DFT results

DFT-r2SCAN predicts that orthorhombic DyAlGe (space group Cmcm) has an interband ε$_{2}$ at 3 eV of 18 and an interband ε$_{2}$ at 5 eV of 10.
DFT-r2SCAN predicts that cubic Zr$_{4}$Sb$_{3}$ (space group I$\bar{4}$3d) has an interband ε$_{2}$ at 0.5 eV of 61, an interband ε$_{2}$ at 0.75 eV of 47, an interband ε$_{2}$ at 1 eV of 31, an interband ε$_{2}$ at 1.25 eV of 26, an interband ε$_{2}$ at 1.5 eV of 20 and an interband ε$_{2}$ at 2 eV of 14.
DFT-r2SCAN gives trigonal Zr$_{3}$GeCN (space group P$\bar{3}$m1) an interband ε$_{2}$ at 0.5 eV of 64, an interband ε$_{2}$ at 0.75 eV of 49, an interband ε$_{2}$ at 1 eV of 40, an interband ε$_{2}$ at 1.25 eV of 35, an interband ε$_{2}$ at 1.5 eV of 30 and an interband ε$_{2}$ at 2 eV of 20.
DFT-r2SCAN gives orthorhombic CaMg$_{4}$Zn (space group Pmma) an interband ε$_{2}$ at 0.5 eV of 55, an interband ε$_{2}$ at 0.75 eV of 33, an interband ε$_{2}$ at 1 eV of 46, an interband ε$_{2}$ at 1.25 eV of 51, an interband ε$_{2}$ at 1.5 eV of 39 and an interband ε$_{2}$ at 2 eV of 16.
DFT-r2SCAN predicts that Ta2FeAl3 (space group P63/mmc) has an interband ε$_{2}$ at 3 eV of 17 and an interband ε$_{2}$ at 5 eV of 8.3.
DFT-r2SCAN predicts that Ag6Zn6Sn (space group Immm) has an interband ε$_{2}$ at 3 eV of 9.8 and an interband ε$_{2}$ at 5 eV of 3.3.
DFT-r2SCAN gives V12WGe3 (space group Pmmm) an interband ε$_{2}$ at 0.5 eV of 120, an interband ε$_{2}$ at 0.75 eV of 77, an interband ε$_{2}$ at 1 eV of 57, an interband ε$_{2}$ at 1.25 eV of 50, an interband ε$_{2}$ at 1.5 eV of 40 and an interband ε$_{2}$ at 2 eV of 27.
DFT-r2SCAN predicts that La3Ni2Au4 (space group C2/m) has an interband ε$_{2}$ at 3 eV of 8.6 and an interband ε$_{2}$ at 5 eV of 6.6.
DFT-r2SCAN predicts that tetragonal LaPdAuGa$_{2}$ (space group P4/nmm) has an interband ε$_{2}$ at 3 eV of 7.6 and an interband ε$_{2}$ at 5 eV of 6.4.
DFT-r2SCAN predicts that Cu8As2P (space group Immm) has an interband ε$_{2}$ at 3 eV of 12 and an interband ε$_{2}$ at 5 eV of 7.8.
DFT-r2SCAN predicts that Sr2PtGa3 (space group P-6m2) has an interband ε$_{2}$ at 0.5 eV of 16, an interband ε$_{2}$ at 0.75 eV of 17, an interband ε$_{2}$ at 1 eV of 14, an interband ε$_{2}$ at 1.25 eV of 15, an interband ε$_{2}$ at 1.5 eV of 8.1 and an interband ε$_{2}$ at 2 eV of 16.
DFT-r2SCAN gives monoclinic Ag$_{2}$ZnAl (space group Cm) an interband ε$_{2}$ at 0.5 eV of 51, an interband ε$_{2}$ at 0.75 eV of 41, an interband ε$_{2}$ at 1 eV of 24, an interband ε$_{2}$ at 1.25 eV of 15, an interband ε$_{2}$ at 1.5 eV of 18 and an interband ε$_{2}$ at 2 eV of 23.
DFT-r2SCAN gives tetragonal Ti$_{2}$Si$_{2}$AsSe (space group P4mm) an interband ε$_{2}$ at 0.5 eV of 36, an interband ε$_{2}$ at 0.75 eV of 25, an interband ε$_{2}$ at 1 eV of 18, an interband ε$_{2}$ at 1.25 eV of 17, an interband ε$_{2}$ at 1.5 eV of 16 and an interband ε$_{2}$ at 2 eV of 20.
DFT-r2SCAN gives Sr3Zn4 (space group Cmcm) an interband ε$_{2}$ at 3 eV of 5.8 and an interband ε$_{2}$ at 5 eV of 2.9.
DFT-r2SCAN gives CaAg2Sn3 (space group Immm) an interband ε$_{2}$ at 3 eV of 11 and an interband ε$_{2}$ at 5 eV of 4.5.
DFT-r2SCAN predicts that hexagonal Zr$_{5}$CuSn$_{3}$ (space group P6$_{3}$/mcm) has an interband ε$_{2}$ at 0.5 eV of 62, an interband ε$_{2}$ at 0.75 eV of 23, an interband ε$_{2}$ at 1 eV of 21, an interband ε$_{2}$ at 1.25 eV of 25, an interband ε$_{2}$ at 1.5 eV of 20 and an interband ε$_{2}$ at 2 eV of 16.
DFT-r2SCAN gives tetragonal Ti$_{2}$NbRh$_{2}$Al$_{5}$ (space group P4/mbm) an interband ε$_{2}$ at 0.5 eV of 54, an interband ε$_{2}$ at 0.75 eV of 54, an interband ε$_{2}$ at 1 eV of 37, an interband ε$_{2}$ at 1.25 eV of 36, an interband ε$_{2}$ at 1.5 eV of 29 and an interband ε$_{2}$ at 2 eV of 25.
DFT-r2SCAN gives Ni8Si2P (space group Immm) an interband ε$_{2}$ at 3 eV of 9.6 and an interband ε$_{2}$ at 5 eV of 7.4.
DFT-r2SCAN gives hexagonal Hf$_{3}$GeC$_{2}$ (space group P6$_{3}$/mmc) an interband ε$_{2}$ at 3 eV of 12 and an interband ε$_{2}$ at 5 eV of 8.9.
DFT-r2SCAN gives Sc2Mg2Zn (space group I4/mmm) an interband ε$_{2}$ at 3 eV of 8.7 and an interband ε$_{2}$ at 5 eV of 7.1.
DFT-r2SCAN gives orthorhombic Th$_{2}$Hg$_{3}$Sn$_{3}$ (space group Pmmm) an interband ε$_{2}$ at 0.5 eV of 124, an interband ε$_{2}$ at 0.75 eV of 69, an interband ε$_{2}$ at 1 eV of 45, an interband ε$_{2}$ at 1.25 eV of 30, an interband ε$_{2}$ at 1.5 eV of 23 and an interband ε$_{2}$ at 2 eV of 17.
DFT-r2SCAN gives orthorhombic Y$_{3}$CuS$_{2}$ (space group Immm) an interband ε$_{2}$ at 0.5 eV of 39, an interband ε$_{2}$ at 0.75 eV of 20, an interband ε$_{2}$ at 1 eV of 14, an interband ε$_{2}$ at 1.25 eV of 11, an interband ε$_{2}$ at 1.5 eV of 11 and an interband ε$_{2}$ at 2 eV of 9.7.
DFT-r2SCAN gives LaRh5As2 (space group Immm) an interband ε$_{2}$ at 0.5 eV of 40, an interband ε$_{2}$ at 0.75 eV of 38, an interband ε$_{2}$ at 1 eV of 39, an interband ε$_{2}$ at 1.25 eV of 40, an interband ε$_{2}$ at 1.5 eV of 33 and an interband ε$_{2}$ at 2 eV of 23.
DFT-r2SCAN gives orthorhombic BaMg$_{4}$Si$_{2}$ (space group Cmmm) an interband ε$_{2}$ at 3 eV of 14 and an interband ε$_{2}$ at 5 eV of 3.7.
DFT-r2SCAN predicts that tetragonal ScMgNi (space group I4mm) has an interband ε$_{2}$ at 0.5 eV of 46, an interband ε$_{2}$ at 0.75 eV of 31, an interband ε$_{2}$ at 1 eV of 34, an interband ε$_{2}$ at 1.25 eV of 20, an interband ε$_{2}$ at 1.5 eV of 10 and an interband ε$_{2}$ at 2 eV of 11.
DFT-r2SCAN gives NiAuZn4 (space group C2/m) an interband ε$_{2}$ at 3 eV of 14 and an interband ε$_{2}$ at 5 eV of 5.7.
DFT-r2SCAN predicts that Zr3GaN (space group Cmcm) has an interband ε$_{2}$ at 3 eV of 12 and an interband ε$_{2}$ at 5 eV of 8.1.
DFT-r2SCAN gives monoclinic CaMg$_{3}$In$_{9}$ (space group C2/m) an interband ε$_{2}$ at 3 eV of 7.1 and an interband ε$_{2}$ at 5 eV of 1.5.
DFT-r2SCAN gives ZrSi2 (space group Pnma) an interband ε$_{2}$ at 0.5 eV of 52, an interband ε$_{2}$ at 0.75 eV of 44, an interband ε$_{2}$ at 1 eV of 38, an interband ε$_{2}$ at 1.25 eV of 33, an interband ε$_{2}$ at 1.5 eV of 29 and an interband ε$_{2}$ at 2 eV of 23.
DFT-r2SCAN predicts that Hf4AuC2As (space group P-6m2) has an interband ε$_{2}$ at 3 eV of 12 and an interband ε$_{2}$ at 5 eV of 9.2.
DFT-r2SCAN predicts that hexagonal BaNi$_{3}$Ag$_{2}$ (space group P6/mmm) has an interband ε$_{2}$ at 0.5 eV of 42, an interband ε$_{2}$ at 0.75 eV of 27, an interband ε$_{2}$ at 1 eV of 34, an interband ε$_{2}$ at 1.25 eV of 31, an interband ε$_{2}$ at 1.5 eV of 27 and an interband ε$_{2}$ at 2 eV of 18.
DFT-r2SCAN predicts that orthorhombic ScNiAl$_{4}$ (space group Cmcm) has an interband ε$_{2}$ at 0.5 eV of 59, an interband ε$_{2}$ at 0.75 eV of 37, an interband ε$_{2}$ at 1 eV of 36, an interband ε$_{2}$ at 1.25 eV of 34, an interband ε$_{2}$ at 1.5 eV of 34 and an interband ε$_{2}$ at 2 eV of 27.